DFT results

We ran HSE06 on ordered FrZn0.5Cd0.5As (P-6m2, #187) and found that its unit cell volume (6 atoms) is 207.0 Å³ and its volume per atom is 34.50 Å³.
When In6AsP5 (P31m, #157) is calculated with GFN1-xTB (tight binding), the unit cell volume is 322.3 Å³, the number of formula units Z is 1 and the volume per atom is 26.86 Å³.
When nickeline (NiAs) (P6_3/mmc, #194) is calculated with PBE, the unit cell volume is 58.40 Å³ and the number of atoms in the cell is 4.
We ran r2SCAN+rVV10 on LaCeI5 (P21/m) and found that its unit cell volume (14 atoms) is 560.1 Å³.
When CaAg2S4 (I4_1/a, #88) is calculated with r2SCAN, the unit cell volume is 595.4 Å³, the number of atoms in the cell is 28 and the volume per atom is 21.27 Å³.
When Mg3NbAu4 (P4/mmm, #123) is calculated with MACE-MPA-0 (machine-learned potential), the unit cell volume (Z = 1) is 142.4 Å³ and the volume per atom is 17.80 Å³.
When Sc12Ni6Au (Im-3, #204) is calculated with r2SCAN, the unit cell volume (38 atoms) is 712.5 Å³.
We ran PBEsol on CuO (P4_2/mmc, #131) and found that its unit cell volume is 42.84 Å³ and its number of atoms in the cell is 4.